DFT results

r²SCAN predicts that Au8Zn3Al2 (Cmmm) has an unscreened Drude ħω_p of 6.79 eV, a minimum unscreened ħω_p over polarizations of 6.21 eV, a quasi-static Q_LSPR (−ε1/ε2) at 633 nm of 1.3, a total solar absorptance of an opaque surface of 22 %, a visible light transmittance of a 10 nm film of 26 % and a width of the energy range where the principal components of Re ε differ in sign of 0.00 eV. r²SCAN gives hexagonal Ba3 C3 N3 Ru1 (P63/m) (remark: metallic, and in good metals electrons carry most of the heat) a B/G ratio of 2.88, a longitudinal acoustic velocity of 3.95 km s⁻¹, a sound velocity vT (shear mode) of 1.93 km s⁻¹, an average speed of sound of 2.16 km s⁻¹, a Debye temp. of 231 K and a minimal lattice thermal conductivity (k_min) of 0.56 W/(m·K). r²SCAN predicts that La4NiRh2 (Fdd2) has a DOS at the Fermi level of 0.64 per eV per atom. r²SCAN predicts that cubic V2CrCo3Ga2 intermetallic (Pn-3m) has a magnetic polarization J of 0.12 T and a degree of spin polarisation at the Fermi energy of 90 %. r2SCAN+rVV10 with HSE06 band edges predicts that Sn(100) on C(110) (diamond structure) has a Schottky barrier Φn of 4.05 eV. r2SCAN+rVV10 gives monoclinic C8H5ClN2O (P21/c) a ΔE_hull of 277 meV/atom, an atomization energy per atom of 5.26 eV atom⁻¹ and a ρ of 1.72 g/cm^3. vdW-DF-cx gives monoclinic B1 Li1 O3 Sr1 (P21/c) a formation enthalpy of -2.7 eV atom⁻¹. r2SCAN+rVV10 predicts that triclinic Mg4CoNi2C5 (magnesium cobalt nickel carbide) (P-1) has a bulk modulus of 101 GPa. r2SCAN+D3(BJ) predicts that cinnabar (mercuric sulfide) (uniaxial strain ε = -0.75% along [0001]) has an energy relative to the unstrained structure of 0.175 meV/atom and a σ_uniaxial (tensile > 0) of -0.285 GPa. PBEsol predicts that rhombohedral Mo2 S3 Se3 Ti1 (R3) (remark: doubtful: it includes the strain energy of another functional's geometry) has a formation enthalpy of -0.8 eV atom⁻¹. r²SCAN predicts that the (100) surface of Sr2CaSn2N2 (P21/m) has a surface formation energy of 0.6 J/m². PET-OMAD-S (machine-learned potential) predicts that tetragonal La2Pd3CuAl4 intermetallic (P-4m2) has a mean atomic volume of 19 Å³/atom. r2SCAN+rVV10 predicts that cubic Br6 Fr2 Se1 (Fm-3m) has a density of states effective mass for electrons of 1.1 mₑ, an effective density of states in the conduction band at room temperature of 2.9e+19 cm⁻³, an energy of the next conduction band above the lowest one of 1.00 eV, a hole effective mass of 1.9 mₑ, an effective hole mass for density of states calculations of 7.6 mₑ and a Nv at room temperature of 5.2e+20 cm⁻³. Boltzmann equation in the hybrid HSE06+D3 gives orthorhombic Ge1 Te4 Ti1 (Cmc21) (temperature: 300) a mean phonon thermal conductivity at room temperature from Boltzmann transport with the HSE06 hybrid functional of 4.12 W/(m·K), a lowest principal lattice thermal conductivity (LTC) at room temperature from an HSE06 phonon BTE calculation of 1.65 W/(m·K), a κph anisotropy ratio (max/min, 300 K, HSE06-BTE) of 4.49, a HSE06 mean relative line width of the phonon modes at room temperature from the Peierls-Boltzmann equation of 1.10 % and a relative coherence contribution to the lattice thermal conductivity at room temperature (BTE, HSE06) of 1.00 %. TM predicts that Pb at the P position in monoclinic ordered RuAs1.5P0.5 (Pm) (site fraction 1/4) (remark: doubtful: it includes the strain energy of another functional's geometry) has a substitutional energy of 2.5 eV. r²SCAN gives monoclinic YB5O9 (yttrium pentaborate) (P21/c) a second-order elastic constant C44 of 65.8 GPa, a second-order elastic constant C55 of 50.3 GPa, a second-order elastic constant C66 of 56.3 GPa, a second-order elastic constant C15 of 14.7 GPa, a second-order elastic constant C25 of -6.1 GPa and a second-order elastic constant C35 of 7.0 GPa. HSE06 predicts that delafossite LaCuO2 (+3% (11-20) biaxial strain, out-of-plane dimension fixed) has a computed band-gap energy of 3.9 eV. rVV10 gives a free-standing 2D crystal of In1 Sb2 Se1 (parallel-stacked bilayer, Sb on top of Se) (remark: doubtful) a work function Φ of 5.4 eV. PBEsol predicts that trigonal AgAuNiBi intermetallic (P3m1) (remark: without LO-TO splitting) has a maximum zone-center phonon frequency (no LO-TO splitting) of 212 cm-1. r²SCAN predicts that monoclinic ordered Sn0.5Ge0.5Se2 (C2) (uniaxial strain ε = -1% along [100]) (remark: without LO-TO splitting) has a maximum zone-center phonon frequency (no LO-TO splitting) of 282 cm-1. r²SCAN predicts that NaCm(SeO4)2 (P-1) has a mean atoms-in-molecules (AIM) basin volume for Na of 9.2 Å³, an average QTAIM atomic volume of Cm of 16.5 Å³, a mean atoms-in-molecules (AIM) basin volume for Se of 8.1 Å³ and a mean atoms-in-molecules (AIM) basin volume for O of 15.6 Å³. SG4 gives Na2Ag2Br3I (P4/mmm) a ⟨ε∞⟩ of 4.830 and a static refractive index n(0) averaged over directions of 2.198. r²SCAN predicts that monoclinic Ni3Cu2Al2 intermetallic (C2/m) has a N_3d(EF) of Ni in states/(eV·Ni atom) of 0.68, a N_3d(EF) of Cu in states/(eV·Cu atom) of 0.093 and a N_3p(EF) of Al in states/(eV·Al atom) of 0.28. r2SCAN with HSE06 band edges gives N at the O position in monoclinic Al2 Ca1 O6 Si1 (Cc) (4a position with (x, y, z) = (0.4, 0.09, 0.63)) (remark: further charges may be stable) a zero-phonon line (ZPL) for electron capture at q = 0 of 4.44 eV, a lattice reorganization energy λ (e⁻ capture, initial q = 0) of 1.41 eV, an avg. phonon energy (e⁻ capture at q = 0) of 82 meV, a lower bound on the Huang–Rhys factor S for electron capture in charge state 0 of 17.1 and a free-to-bound emission peak (radiative electron capture, initial q = 0) of 3.03 eV.